Computed values

TiNbCN [R3m] by PBEsol => unit cell volume (hexagonal axes, Z = 3) 122.5 Å³